DFT results

MoV3C4 (Pmm2, #25) | r²SCAN | softest optical mode frequency at q = 0 (negative if unstable) 122.9 cm^-1
Ir4Zn3Sn (I4/mmm) | SCAN+rVV10 | D(E) averaged from about 0.2 eV below to about 0.2 eV above EF 0.231 states/eV per atom
Sc6NpO12 (R-3, #148) | HSE | calculated direct band gap 4.04 eV
Fr2TlCoF6 (Immm, #71) | r2SCAN+U | first-neighbor distance r(Co–F) 1.92 Å | first-neighbor distance r(Tl–F) 2.68 Å | first-neighbor distance r(Fr–F) 3.28 Å